Simulation summary

β-MoB in Cmcm
functional: CHGNet 0.3.0 (machine-learned potential)
volume of the conventional unit cell (Z = 4): 83.73 Å³

ZrGeSi4N8 in I-4, #82
functional: PET-OMat-S (machine-learned potential)
unit cell volume (28 atoms): 308.7 Å³
volume per atom: 11.03 Å³

ordered Hf0.5Zr0.5O2 in P-4m2, #115
functional: DFT-PBEsol
conventional cell volume: 65.59 Å³
number of atoms in the cell: 6
volume per atom: 10.93 Å³

InAl3Sb4 in Pmn21, #31
functional: r2SCAN+rVV10
unit cell volume: 486.4 Å³
number of formula units Z: 2

CoVP2 in P63/mmc, #194
functional: MACE-MPA-0 (machine-learned potential)
volume of the conventional unit cell (Z = 2): 98.58 Å³

Li2NiSi3 in P63/mmc
functional: DFT-r2SCAN
volume of the unit cell (Z = 2): 158.6 Å³

Mg2NiPd3Al2 in I4mm, #107
functional: DFT-PBEsol
volume of the conventional unit cell (Z = 2): 229.9 Å³

Hf4AuN2S in P-6m2, #187
functional: PET-OMat-S (machine-learned potential)
volume of the unit cell (Z = 1): 121.6 Å³